DFT results

* ZnGa2TeSe3 (space group P1, no. 1): r²SCAN+rVV10 energy above hull 13 meV/atom, cohesive energy 3.29 eV/atom, density 5.33 g/cm³, formation energy with spin-orbit coupling -0.666 eV/atom
* Li2SiS3 (space group Cmc21, no. 36), (100) surface: r²SCAN+rVV10 surface ionization energy 6.09 eV
* Bi3SbTe6 (space group R-3m): r²SCAN+rVV10 (remark: without LO-TO splitting) highest zone-center phonon 154 cm⁻¹
* BaMnFeAs2 (space group I-4m2, no. 119): DFT (r2SCAN) shear modulus 31.5 GPa, Young's modulus 79.2 GPa, Poisson ratio 0.25, density 5.91 g/cm³, hydrostatic bulk modulus 53.8 GPa, universal anisotropy index 0.14
* FeRh2In (space group P4/mmm, no. 123): MACE-MPA-0 (machine-learned potential) lowest optical phonon at the zone centre (negative if imaginary) 103.2 cm⁻¹
* CaNiSiO4·H2O (space group Cc, no. 9): r²SCAN+U magnetisation 0.22 T
* CdBeS2 (space group I-42d, no. 122), conduction electrons: r²SCAN + SOC Seebeck coefficient at 300 K (doping 1e+18 per cm³) -333 μV/K, Seebeck coefficient at 300 K (doping 1e+19 per cm³) -152 μV/K, Seebeck coefficient at 300 K (doping 1e+20 per cm³) -43 μV/K
* AgCuF3 (space group P63/mmc): r²SCAN+U mean Bader basin volume (Ag) 18.7 Å³, mean Bader basin volume (Cu) 10.8 Å³, mean Bader basin volume (F) 13.5 Å³
* Fr2PoCl4Br2 (space group I4/mmm, no. 139): hybrid DFT (HSE06) computed widest gap near the Fermi level 3.719 eV, computed gap between filled and empty levels 3.719 eV
* C36 HfZn2: DFT (r2SCAN) rms displacement along one axis at 298 K (Hf) 0.068 Å, rms displacement along one axis at 298 K (Zn) 0.080 Å
* CuSbOTe (space group Pbcm, no. 57): DFT (r2SCAN) plasma frequency 0.33 eV, rms Fermi velocity 1.68 ×10⁵ m/s, resistivity times mean free path 827 ×10⁻¹⁶ Ω m², lowest plasma frequency 0.29 eV, highest plasma frequency 0.38 eV, resistivity times mean free path along best axis 731 ×10⁻¹⁶ Ω m²
* Cs2MnZrS4 (space group Fddd, no. 70): r²SCAN+rVV10 hole mass (along a) 1.3 m_e, hole mass (along c) 23 m_e
* bismuth sulfate (space group C2/c, no. 15), conduction electrons: r²SCAN + SOC (remark: The electrons are so heavy that they may hop rather than move in bands, which the calculation assumes) Seebeck coefficient at 600 K (doping 1e+18 per cm³) -769 μV/K, Seebeck coefficient at 600 K (doping 1e+19 per cm³) -571 μV/K, Seebeck coefficient at 600 K (doping 1e+20 per cm³) -373 μV/K, Seebeck coefficient at 600 K (doping 1e+21 per cm³) -177 μV/K
* MoCrP (space group Pnma, no. 62): r²SCAN + SOC orbital moments (spins along b, Mo) -0.001 μB, orbital moments (spins along a, Mo) -0.005 μB
* ScAg2Zn (space group I-4m2, no. 119): DFT (r2SCAN) formation energy -0.20 eV per atom
* B3N2As (space group P3m1, no. 156): GFN1-xTB (tight binding) volume 8.4 Å³ per atom
* Cs3Rb3CdBr8 (space group R-3m): r²SCAN + SOC valence spin splitting 0.00 meV, valence spin splitting coefficient α 0.00 eV Å, conduction spin splitting 0.00 meV, conduction spin splitting coefficient α 0.00 eV Å
* V5MnRu2 (space group I4/mmm): DFT (r2SCAN) colour CIELAB (L*) 83, colour CIELAB (a*) 0.00, colour CIELAB (b*) 2, colour CIELAB (C*) 2
* SrPdZnSb2 (space group P4/nmm, no. 129): hybrid DFT (HSE06) computed band gap with spin-orbit coupling 0.00 eV
* Ba4In6O13 (space group Iba2, no. 45): DFT (r2SCAN) rms displacement along one axis at 0 K (Ba) 0.037 Å, rms displacement along one axis at 0 K (In) 0.034 Å, rms displacement along one axis at 0 K (O) 0.063 Å
* Cs2LaBiS4 (space group P2/m, no. 10), fixed Cs2LaBiSe4 cell: r²SCAN+D4 computed smallest direct gap 2.323 eV
* LaY2PdAl3Si2 (space group Amm2): DFT (r2SCAN) density 5.08 g/cm³, energy above competing phases 30 meV/atom, cohesive energy 4.84 eV/atom, states at Fermi level 0.37 per eV per atom
* BaAgPdF6 (space group P1): DFT (r2SCAN) nearest neighbours (Pd–F) 1.96 Å, nearest neighbours (Ag–F) 2.44 Å, nearest neighbours (Ba–F) 2.64 Å
* ZrZnPbAl (space group Pmmm, no. 47): optB86b-vdW (remark: doubtful) mean Fermi velocity 5.813 10⁵ m/s